Simulation summary

I3 Li6 N1 (I4/m)
functional: r2SCAN meta-GGA
nearest neighbours (Li–N): 1.92 Å
nearest neighbours (Li–I): 2.86 Å

O6 Os1 Sr2 Tl1 (P1)
functional: r2SCAN meta-GGA
nearest neighbours (Os–O): 1.79 Å
nearest neighbours (Sr–O): 2.42 Å
nearest neighbours (Tl–O): 2.47 Å

Cr1 Mn1 Na2 Te4 (P2/m)
functional: r²SCAN+rVV10
nearest neighbours (Cr–Te): 2.76 Å
nearest neighbours (Mn–Te): 2.81 Å
nearest neighbours (Na–Te): 3.17 Å

Ti2Mn4Ga3C3 (C2/c)
functional: r2SCAN meta-GGA
nearest neighbours (Mn–C): 2.00 Å
nearest neighbours (Ti–C): 2.10 Å
nearest neighbours (Mn–Ga): 2.64 Å

Ir1 Ni1 Sn2 (Pmma)
functional: r2SCAN meta-GGA
nearest neighbours (Ni–Sn): 2.59 Å
nearest neighbours (Ir–Sn): 2.69 Å

Fe1 Ge4 Zn1 (I4/mcm)
functional: r2SCAN meta-GGA
nearest neighbours (Fe–Zn): 2.51 Å
nearest neighbours (Fe–Ge): 2.56 Å

Ag2 P1 Rb1 Se4 (I222)
functional: r²SCAN+rVV10
nearest neighbours (P–Se): 2.22 Å
nearest neighbours (Ag–Se): 2.57 Å
nearest neighbours (Rb–Se): 3.40 Å

Ga1 Ir1 Li2 (F-43m)
functional: r2SCAN meta-GGA
nearest neighbours (Li–Ga): 2.57 Å
nearest neighbours (Li–Ir): 2.57 Å
nearest neighbours (Li–Li): 2.57 Å

H6 K1 Mg2 Rb1 (P4/mmm)
functional: r2SCAN meta-GGA
nearest neighbours (Mg–H): 1.98 Å
nearest neighbours (K–H): 2.82 Å
nearest neighbours (Rb–H): 2.86 Å

O5 Pu1 Tl4 (I4/m)
functional: r²SCAN+U
nearest neighbours (Pu–O): 2.01 Å
nearest neighbours (Tl–O): 2.55 Å

Mn1 P1 Rb1 (P4/nmm)
functional: r²SCAN+rVV10
nearest neighbours (Mn–P): 2.50 Å
nearest neighbours (Rb–P): 3.37 Å

Ag2 Ge1 Te4 Tl2 (Fmm2)
functional: r²SCAN+rVV10
nearest neighbours (Ge–Te): 2.61 Å
nearest neighbours (Ag–Te): 2.75 Å
nearest neighbours (Tl–Ag): 3.44 Å